Computed values

CuGa₃As₂Se₂ (P-4m2, tetragonal), at 300 K by r²SCAN => phonon thermal conductivity 11 W/(m K), lattice thermal conductivity without isotope scattering 11 W/(m K), lattice thermal conductivity at a crystallite size of 100 nm 4.9 W/(m K), lattice heat diffusivity 6.1 mm²/s, C_V 1.74 MJ/(m³ K), heat-capacity-weighted mean anharmonic linewidth relative to frequency (%) 1.2
HfMn₂O₆ (P-31m, trigonal) by SevenNet-0 (machine-learned potential) (remark: not the ground state; without LO-TO splitting) => highest-frequency Γ mode without LO–TO splitting 678 cm^-1